Simulation summary

At the OFR2 level, NbTaAl (Imma, No. 74) shows a unit-cell volume (Z = 4) of 207.9 Å³ and a volume per atom of 17.32 Å³.
At the SevenNet-l3i5 (machine-learned potential) level, Pb2SiGe3 (P3m1) shows a unit-cell volume of 342.9 Å³ and a number of atoms in the cell of 12.